DFT results

r2SCAN meta-GGA gives amorphous Si0.6Y0.4O1.31N0.33 on a 4H-SiC substrate (remark: a learned potential made the glass) an insulator mass density ρ of 3.56 g/cm³ and an insulator ε_∞ of 3.12.

r2SCAN meta-GGA gives amorphous Hf0.9Y0.1O1.67N0.19 on 4H-SiC (remark: a learned potential made the glass) an insulator mass density ρ of 8.732 g/cm³ and an insulator ε_∞ of 4.372.

r2SCAN meta-GGA predicts that amorphous Hf0.5In0.5O1.5N0.17 on a GaN substrate (remark: a learned potential made the glass) has an insulator mass density ρ of 7.839 g/cm³ and an insulator ε_∞ of 4.415.